Calculated properties

| Compound | Symmetry | Theory | Remark | 300 K undoped thermopower along the axis of third-highest σ [uV/K] | 600 K undoped thermopower along the axis of third-highest σ [uV/K] | 900 K undoped thermopower along the axis of third-highest σ [uV/K] |
|---|---|---|---|---|---|---|
| HfTi2Ni2Pd2As4 | Pm | r2SCAN + spin-orbit coupling | The undoped crystal's own electrons and holes change the coefficient by 10 μV/K or more up to 10²⁰ per cm³ at 300 K, up to 10²¹ at 600 K and up to 10²¹ at 900 K, and the second set's often at heavier doping and lower temperature too. Those values, of which some even have their sign reversed, hang on the overlap, and on giving electrons and holes the same relaxation time. r2SCAN can close a real gap. HSE06 gives these bands no gap | -19 | -56 | -79 |